| Compound | Space group | Case | Method | Remark | Result |
|---|---|---|---|---|---|
| Ti4InSnC2 | P-6m2 | (11-20) facet, slab thickness = 6.2 Å | r²SCAN+SOC | - | computed band-gap energy 0.00 eV |
| L12 TaRh3 | - | - | r²SCAN | - | density of states N(E) averaged over approximately EF ± 0.4 eV 0.574 states/eV per atom |
| Zn2Ga3Al4 | C2/m | - | r²SCAN | - | interband ε2 at 0.5 eV 223; interband ε2 at 0.75 eV 86; interband ε2 at 1 eV 41; interband ε2 at 1.25 eV 30; interband ε2 at 1.5 eV 40; interband ε2 at 2 eV 28 |
| Bi2O2Te | I4/mmm | +1.6% equibiaxial strain in (001) | HSE | without LO-TO splitting | top zone-centre optical mode 377 cm⁻¹ |
| 3R-CuGaO2 | - | antisite Cu on the Ga sublattice | r²SCAN with HSE06 band edges | further charges may be stable | Franck–Condon shift for electron capture at charge 0 0.44 eV; mean phonon energy of the q → q − 1 electron-capture transition with q = 0 55 meV; lower limit of the Huang-Rhys parameter for electron capture at q = 0 8.0 |
| Cu2ZnAsS4 | I-42m | P atom occupying a S lattice site, on 1 of 16 sublattice sites | DFT-LDA | doubtful: it includes the strain energy of another functional's geometry | ΔE_sub 0.88 eV |
| TiNi9Al2 | P4/mmm | - | r²SCAN | - | interband ε2 at 0.5 eV 32; interband ε2 at 0.75 eV 45; interband ε2 at 1 eV 46; interband ε2 at 1.25 eV 59; interband ε2 at 1.5 eV 57; interband ε2 at 2 eV 31 |
| Ag2ZnF8 | P4/mcc | - | r²SCAN | - | bulk modulus B 43 GPa |
| Y5SbP4 | R-3m | - | r²SCAN | - | bulk modulus B 84 GPa |
| PtO2 | P63mc | F on O's site, site 2a at 0 0 0.11 | r²SCAN+rVV10 with HSE06 band edges | - | zero-phonon line (ZPL) for electron capture at q = +1 1.55 eV; Franck–Condon shift for electron capture at charge +1 0.36 eV; mean phonon energy of the q → q − 1 electron-capture transition with q = +1 41 meV; lower limit of the Huang-Rhys parameter for electron capture at q = +1 8.9; configuration-coordinate crossing-point barrier for electron capture by the +1 charge state 0.97 eV; vertical emission energy for radiative electron capture by the +1 state 1.19 eV |
| Ba0.5Pb0.5Sn0.75Ti0.25O3/BiScO3 (substrate: SrSnO3(001)) | - | - | a dielectric-dependent hybrid+SOC | - | valence-band offset (Ba0.5Pb0.5Sn0.75Ti0.25O3 minus BiScO3) -0.506 eV; computed bandgap of Ba0.5Pb0.5Sn0.75Ti0.25O3 3.956 eV; computed bandgap of BiScO3 3.468 eV |
| Co2CrS4 | Imma | - | r²SCAN shifted to the HSE06 gap | - | static refractive index n(0) 3.33; electronic part of the relative permittivity (εel) 11.1; real part of the complex refractive index at 589 nm 4.88; Δn(λ → ∞) 0.193; optical birefringence at 589 nm 1.101; photon energy at which the direct absorption coefficient reaches 1 μm⁻¹ 1.96 eV |
| Bi2NiCrO6 | P2_1/c | - | r²SCAN+U | - | atomic volume 11.6 Å³/atom |
| CaAl2Si2-type BaMg2As2 | - | - | r²SCAN+SOC | - | undoped Seebeck coefficient at 900 K in the density-of-states scattering model -195 uV/K |
| CsBeCrS3 | Cmcm | - | r²SCAN | - | avg. spin mag. moment per Cr (own + induced) 3 μB |
| C14H11N2NdO11 | P-1 | - | r²SCAN+rVV10 | - | nearest-neighbour bond length d(H–O) 0.97 Å; nearest-neighbour bond length d(H–C) 1.08 Å; nearest-neighbour bond length d(C–O) 1.22 Å; nearest-neighbour bond length d(N–C) 1.33 Å; dNN(C–C) 1.38 Å; nearest-neighbour bond length d(Nd–O) 2.42 Å |